According to Boltzmann equation in PET-MAD, on a structure that the potential relaxed and DFT didn't, TlCuZnSe2 in I-4m2 (temperature: 300) has a MLIP-predicted mean relative line width of the phonon modes at 300 K from the Peierls-Boltzmann equation of 24.52 %.